We ran PET-OMat-S (machine-learned potential) on Sr2CuO3 (space group Immm, orthorhombic) and found that its unit cell volume (Z = 2) is 178.6 Å³ and its volume per atom is 14.88 Å³.

We ran DFT (PBEsol) on Zr2AlC (space group R3m, rhombohedral) and found that its unit-cell volume (hexagonal axes) is 203.8 Å³, its number of formula units Z is 3 and its volume per atom is 16.98 Å³.

When Y3Ga5O12 garnet is calculated with SCAN, the volume of the conventional unit cell is 1851 Å³, the number of atoms in the cell is 160 and the volume per atom is 11.57 Å³.

We ran r2SCAN meta-GGA on GeSeS (space group P21/c) and found that its volume of the conventional unit cell (12 atoms) is 329.9 Å³.

When ordered ScAl0.5In1.5Se3 (space group Cm, monoclinic) is calculated with DFT (PBEsol), the cell volume V is 572.6 Å³ and the number of atoms in the cell is 24.

When Ba4CaO5 (space group I4/mmm, tetragonal) is calculated with DFT (PBE), the unit-cell volume is 416.6 Å³, the number of formula units Z is 2 and the volume per atom is 20.83 Å³.

We ran PBE+D3(BJ) on Ag5CuSn2 (space group Pm, monoclinic) and found that its volume of the conventional unit cell is 143.4 Å³ and its number of atoms in the cell is 8.

When AlBNP (space group P-6m2, hexagonal) is calculated with PBEsol+D3(BJ), the volume of the unit cell (Z = 1) is 57.30 Å³.